| formula | space group | method | density of states at the Fermi level [per eV per atom] |
|---|---|---|---|
| Hf2Pd2Al | P4/mbm | r2SCAN | 0.52 |
| orthorhombic HfTaCo | Ima2 | r2SCAN | 0.92 |
| orthorhombic Ca₆Zn₂Sn | Immm | r2SCAN | 0.51 |
| tetragonal Ce₂Ni₃ZnSi₄ | P-4m2 | r2SCAN | 0.68 |
| tetragonal Sr₄SnRuO₈ | P4/mmm | r2SCAN | 0.18 |
| Ni5SnSi | P4/mmm | r2SCAN | 0.18 |
| orthorhombic Sc₂AgGa₃ | Pmm2 | r2SCAN | 0.51 |
| orthorhombic Ba₂PtIrN₂ | Pmmm | r2SCAN | 0.29 |
| tetragonal CaRhPdGa₂ | I-4m2 | r2SCAN | 0.37 |
| orthorhombic NiRhO₄ | Cmmm | r2SCAN+U | 0.43 |
| VMo2 | Cmcm | r2SCAN | 0.47 |
| monoclinic NiNbO₄ | C2/m | r2SCAN+U | 0.22 |